Cd2Zn4STe5 (P1)
functional: DFT (PBEsol)
a: 4.302 Å
b-axis length: 7.450 Å
unit-cell parameter c: 11.38 Å

Cr2(PO4)(P2O7) (C2/c)
functional: hybrid DFT (HSE06)
largest absolute integrated magnetization in any Cr atomic sphere: 2.15 μB

largely disordered MoTl/amorphous ZrO2 interface, with 2 O/nm² at the interface
functional: DFT (r2SCAN)
remark: a learned potential made the glass
Φ_m,vac (separated metal slab): 4.588 eV
unrelaxed work of separation: 1.885 J m-2

Sc3SnB (Pm-3m, No. 221)
functional: DFT (r2SCAN)
free-carrier plasma frequency: 1.5 eV
RMS Fermi speed: 0.26 ×10⁶ m/s
D(E_F) including both spins: 0.27 per eV per atom
electron–phonon mass-enhancement parameter λ: 0.16
transport e-ph coupling strength (λ_tr): 0.16
phonon energy at 50% of the integrated transport EPC strength λ_tr: 21 meV

ScGaSiO5 (P2_1/c, No. 14)
functional: DFT (r2SCAN)
formation energy per atom: -2.98 eV/atom

Si-I, vanadium in an interstitial position
functional: hybrid DFT (HSE06)
(+2/+1) level relative to the valence band maximum: 0.43 eV
(+2/+1) level's depth below the conduction band minimum: 0.71 eV
(+1/0) level relative to the valence band maximum: 0.98 eV
donor ionization energy (+1/0): 0.17 eV

Mg6NiRh5 (Immm, No. 71)
functional: DFT (r2SCAN)
bulk modulus B_0: 123 GPa

ThCu2P2 (P-3m1), at 300 K
functional: DFT (r2SCAN)
κ_L ∥ a (within one 100 nm grain): 7.2 W m-1 K-1
grain-interior phonon thermal conductivity parallel to b at 100 nm grain size: 7.2 W m-1 K-1
grain-interior phonon thermal conductivity parallel to c at 100 nm grain size: 3.5 W m-1 K-1